Y4P3Se (I4/mmm) | DFT (r2SCAN) | unscreened plasma energy of free electrons 3.90 eV | least unscreened plasma energy over polarisations 3.74 eV | lowest plasmon 1.24 eV | width of clear window above plasmon 0.35 eV | sunlight absorbed by an opaque piece 62 % | daylight through a 10 nm film 53 %
TiIrZn2 (P21/m) | DFT (r2SCAN) | unscreened plasma energy of free electrons 3.89 eV | least unscreened plasma energy over polarisations 2.82 eV | lowest plasmon 15.12 eV | sunlight absorbed by an opaque piece 45 % | daylight through a 10 nm film 23 % | width of hyperbolic range 0.00 eV
Zr3Pd4P4 (Immm) | DFT (r2SCAN) | unscreened plasma energy of free electrons 2.40 eV | least unscreened plasma energy over polarisations 2.20 eV | lowest plasmon 18.07 eV | sunlight absorbed by an opaque piece 47 % | daylight through a 10 nm film 25 % | width of hyperbolic range 0.00 eV
Al3ZnCa3Si2 (No. 189) | DFT (r2SCAN) | unscreened plasma energy of free electrons 3.29 eV | least unscreened plasma energy over polarisations 3.12 eV | lowest plasmon 13.83 eV | plasmonic quality −ε1/ε2 at 633 nm 0.07 | sunlight absorbed by an opaque piece 43 % | daylight through a 10 nm film 18 %
SnRh4Sb3 (No. 6) | DFT (r2SCAN) | unscreened plasma energy of free electrons 3.22 eV | least unscreened plasma energy over polarisations 2.67 eV | lowest plasmon 18.32 eV | sunlight absorbed by an opaque piece 50 % | daylight through a 10 nm film 24 % | width of hyperbolic range 0.00 eV
AlPd2Y6 (No. 71) | DFT (r2SCAN) | unscreened plasma energy of free electrons 1.58 eV | least unscreened plasma energy over polarisations 1.39 eV | lowest plasmon 12.08 eV | plasmonic quality −ε1/ε2 at 633 nm 0.20 | sunlight absorbed by an opaque piece 42 % | daylight through a 10 nm film 28 %
V6SiP (No. 200) | DFT (r2SCAN) | unscreened plasma energy of free electrons 3.11 eV | lowest plasmon 20.60 eV | sunlight absorbed by an opaque piece 38 % | daylight through a 10 nm film 14 % | mean interband ε2 from 800 to 2500 nm 50
Pd4YP2 (No. 65) | DFT (r2SCAN) | unscreened plasma energy of free electrons 4.53 eV | least unscreened plasma energy over polarisations 4.34 eV | lowest plasmon 14.11 eV | plasmonic quality −ε1/ε2 at 633 nm 0.25 | sunlight absorbed by an opaque piece 41 % | daylight through a 10 nm film 31 %
Zn3AgLa (No. 194) | DFT (r2SCAN) | unscreened plasma energy of free electrons 3.98 eV | least unscreened plasma energy over polarisations 3.67 eV | lowest plasmon 11.84 eV | plasmonic quality −ε1/ε2 at 633 nm 0.44 | sunlight absorbed by an opaque piece 35 % | daylight through a 10 nm film 27 %
PdNi3Ti8 (No. 123) | DFT (r2SCAN) | unscreened plasma energy of free electrons 4.08 eV | least unscreened plasma energy over polarisations 3.10 eV | lowest plasmon 15.20 eV | plasmonic quality −ε1/ε2 at 633 nm 0.15 | sunlight absorbed by an opaque piece 39 % | daylight through a 10 nm film 19 %
Al2La3Ge4 (No. 12) | DFT (r2SCAN) | unscreened plasma energy of free electrons 3.09 eV | least unscreened plasma energy over polarisations 2.68 eV | lowest plasmon 14.03 eV | sunlight absorbed by an opaque piece 45 % | daylight through a 10 nm film 24 % | width of hyperbolic range 0.00 eV
Rh2MnGe (P4/mmm) | DFT (r2SCAN) | unscreened plasma energy of free electrons 3.33 eV | least unscreened plasma energy over polarisations 2.62 eV | lowest plasmon 15.49 eV | sunlight absorbed by an opaque piece 47 % | daylight through a 10 nm film 28 % | width of hyperbolic range 0.00 eV
Ag2BiTe3 (Cmcm) | r2SCAN+rVV10 | unscreened plasma energy of free electrons 3.93 eV | least unscreened plasma energy over polarisations 3.52 eV | lowest plasmon 14.71 eV | plasmonic quality −ε1/ε2 at 633 nm 0.02 | sunlight absorbed by an opaque piece 37 % | daylight through a 10 nm film 26 %
Dy2CdGe2 (P4/mbm) | DFT (r2SCAN) | unscreened plasma energy of free electrons 2.98 eV | least unscreened plasma energy over polarisations 2.73 eV | lowest plasmon 14.84 eV | sunlight absorbed by an opaque piece 51 % | daylight through a 10 nm film 21 % | width of hyperbolic range 0.00 eV
CoW3B4 (No. 25) | DFT (r2SCAN) | unscreened plasma energy of free electrons 4.12 eV | least unscreened plasma energy over polarisations 2.99 eV | sunlight absorbed by an opaque piece 41 % | daylight through a 10 nm film 20 % | width of hyperbolic range 0.00 eV | mean interband ε2 from 800 to 2500 nm 46
Sn4NiY (No. 65) | DFT (r2SCAN) | unscreened plasma energy of free electrons 4.16 eV | least unscreened plasma energy over polarisations 2.34 eV | lowest plasmon 14.19 eV | plasmonic quality −ε1/ε2 at 633 nm 0.24 | sunlight absorbed by an opaque piece 36 % | daylight through a 10 nm film 20 %